Calculated properties

We ran DFT-r2SCAN on Pd<sub>3</sub>Te<sub>2</sub> (R32, no. 155) and found that its volume of the conventional unit cell (hexagonal axes, 15 atoms) is 323.0 Å³ and its volume per atom is 21.53 Å³. We ran r²SCAN+U on Y<sub>2</sub>FeCrO<sub>6</sub> (P2<sub>1</sub>/c, no. 14) and found that its volume of the conventional unit cell (Z = 2) is 222.6 Å³. We ran DFT-r2SCAN on zinc-blende tantalum nitride (F-43m, no. 216) and found that its volume of the conventional unit cell is 106.5 Å³, its number of atoms in the cell is 8 and its volume per atom is 13.31 Å³. When PbGe2As3 (C2/m) is calculated with optB86b-vdW, the volume of the unit cell (24 atoms) is 601.2 Å³ and the volume per atom is 25.05 Å³. We ran PET-MAD-S 1.6 (machine-learned potential) on BaCdPCl (R3m, no. 160) and found that its conventional cell volume (hexagonal axes) is 355.4 Å³ and its number of formula units Z is 3. We ran DFT-PBEsol on α-Zr (P63/mmc) and found that its volume of the unit cell (2 atoms) is 44.97 Å³. We ran HSEsol on TaAl5 (R32) and found that its unit cell volume (hexagonal axes) is 285.9 Å³ and its number of formula units Z is 3. We ran HSE12 on ZrSc2Pt3Hg3 (Amm2) and found that its conventional cell volume is 345.3 Å³ and its number of formula units Z is 2. When gallium telluride (I4/mcm, no. 140) is calculated with MACE-MPA-0 (machine-learned potential), the volume of the conventional unit cell (16 atoms) is 459.1 Å³ and the volume per atom is 28.69 Å³. We ran DFT-r2SCAN on ScNbRh<sub>4</sub> (F-43m, no. 216) and found that its cell volume (24 atoms) is 379.1 Å³ and its volume per atom is 15.80 Å³. When SrCa<sub>3</sub>Pb<sub>6</sub>Ga<sub>2</sub> (R3m, no. 160) is calculated with vdW-DF, the conventional cell volume (hexagonal axes) is 1190 Å³ and the number of formula units Z is 3. When Sr3Sn4 (Cmcm) is calculated with DFT-r2SCAN, the cell volume is 931.8 Å³ and the number of atoms in the cell is 28. We ran PET-OMat-S (machine-learned potential) on Sn<sub>2</sub>BiScSe<sub>2</sub>S<sub>3</sub> (Cm, no. 8) and found that its cell volume V is 492.9 Å³ and its number of formula units Z is 2. When FeAl<sub>3</sub>Si<sub>2</sub> (Pbcn, no. 60) is calculated with DFT-r2SCAN, the volume of the unit cell is 341.3 Å³ and the number of formula units Z is 4. When Mn<sub>2</sub>IrRh<sub>2</sub>PtAl<sub>2</sub> (P-4m2, no. 115) is calculated with DFT-PBEsol, the unit cell volume (Z = 1) is 108.5 Å³. When NiCu (C2/m, no. 12) is calculated with MACE-MPA-0 (machine-learned potential), the volume of the unit cell is 91.28 Å³, the number of formula units Z is 4 and the volume per atom is 11.41 Å³.